Calculations on orthorhombic ordered Ta5Ge1.5Si1.5 (space group Fmm2) with r2SCAN yield a unit cell volume of 1036 Å³ and a number of atoms in the cell of 64.

With r2SCAN, we obtain for rhombohedral Ag8SF6 (space group R-3) a unit cell volume (hexagonal axes, Z = 3) of 716.3 Å³.

Calculations on tetragonal MgPdAu6 (space group I4/mmm) with PBEsol yield a unit cell volume of 265.1 Å³ and a number of formula units Z of 2.

Calculations on orthorhombic Li3Mn4CuP4 (space group Pccm) with r2SCAN yield a unit cell volume (24 atoms) of 378.0 Å³ and a volume per atom of 15.75 Å³.

With r2SCAN, we obtain for Na4ReN3 (space group Cc) a unit cell volume (32 atoms) of 522.6 Å³ and a volume per atom of 16.33 Å³.

With r2SCAN, we obtain for cubic LiScCuAl (space group F-43m) a unit cell volume (16 atoms) of 240.5 Å³.

With PET-MAD-S 1.6 (machine-learned potential), we obtain for rhombohedral Pb3Ge12Si (space group R3m) a unit cell volume (hexagonal axes) of 1261 Å³ and a number of atoms in the cell of 48.

Calculations on monoclinic Ge2CO6 (space group C2) with PET-MAD-S 1.6 (machine-learned potential) yield a unit cell volume of 200.3 Å³ and a number of atoms in the cell of 18.

With r2SCAN+rVV10, we obtain for TlUCl6 (space group C2/m) a unit cell volume of 474.7 Å³ and a number of formula units Z of 2.

With SOGGA, we obtain for orthorhombic WRu2Co (space group Pmm2) a unit cell volume (Z = 2) of 103.7 Å³.

With LDA, we obtain for geikielite (MgTiO3) a unit cell volume (hexagonal axes, Z = 6) of 299.9 Å³.

With r2SCAN, we obtain for tetragonal LiBa2CuO4 (space group P4/mmm) a unit cell volume (Z = 1) of 121.7 Å³.

Calculations on B2 TiFe with PBEsol yield a unit cell volume of 24.81 Å³ and a number of atoms in the cell of 2.

With r2SCAN, we obtain for Sr2AuSi (space group Amm2) a unit cell volume (8 atoms) of 233.9 Å³.

With r2SCAN, we obtain for MgCd4TeSe4 (space group I-4m2) a unit cell volume of 589.2 Å³, a number of formula units Z of 2 and a volume per atom of 29.46 Å³.

Calculations on body-centered cubic Ti with GFN1-xTB (tight binding) yield a unit cell volume (2 atoms) of 35.59 Å³.

With r2SCAN, we obtain for W3NiZn2C (space group Fd-3m) a unit cell volume (Z = 16) of 1402 Å³.

With HSE06, we obtain for L12 PtPd3 (space group Pm-3m) a unit cell volume of 59.64 Å³, a number of atoms in the cell of 4 and a volume per atom of 14.91 Å³.

Calculations on HgTe (space group Pmma) with r2SCAN yield a unit cell volume of 1008 Å³ and a number of formula units Z of 14.

Calculations on tetragonal In3Sc2Os (space group P4/mmm) with HSE06 yield a unit cell volume (6 atoms) of 132.9 Å³.

With r2SCAN+U, we obtain for monoclinic Ba2Mn(PO4)2 (space group P2_1/c) a unit cell volume (Z = 4) of 781.0 Å³.

With PET-MAD-S 1.6 (machine-learned potential), we obtain for monoclinic BaAgF6 (space group C2/m) a unit cell volume of 237.2 Å³ and a number of atoms in the cell of 16.

With HSE06, we obtain for orthorhombic CdGeAsP (space group I2_12_12_1) a unit cell volume of 381.8 Å³, a number of formula units Z of 4 and a volume per atom of 23.86 Å³.

Calculations on rhombohedral ordered Na0.8Li0.2F (space group R-3m) with WC yield a unit cell volume (hexagonal axes) of 352.8 Å³ and a number of atoms in the cell of 30.